When CoFe in Cmmm, #65 is calculated with revPBE, the volume of the conventional unit cell (4 atoms) is 47.21 Å³ and the volume per atom is 11.80 Å³.
When Au4In3Sb in Pmm2, #25 is calculated with DFT-r2SCAN, the unit cell volume (Z = 1) is 172.4 Å³.
We ran DFT-PBEsol on Cd8SeTe7 in R3m, #160 and found that its unit-cell volume (hexagonal axes) is 1605 Å³, its number of formula units Z is 3 and its volume per atom is 33.44 Å³.
When InHgBi2Sb2 in Pm is calculated with r2SCAN+SOC, the unit cell volume (Z = 1) is 183.1 Å³.
We ran DFT-r2SCAN on HgGa4As4Se in R3m and found that its unit cell volume (hexagonal axes, Z = 3) is 716.7 Å³.
When HfZr2 in P-6m2, #187 is calculated with DFT-HSE06, the unit cell volume (3 atoms) is 68.77 Å³.
When ordered MgTe0.25S0.75 in Pm-3m, #221 is calculated with DFT-r2SCAN, the unit-cell volume is 159.9 Å³, the number of atoms in the cell is 8 and the volume per atom is 19.99 Å³.
When Sb4PI in P4mm, #99 is calculated with rev-vdW-DF2, the cell volume is 180.7 Å³, the number of atoms in the cell is 6 and the volume per atom is 30.12 Å³.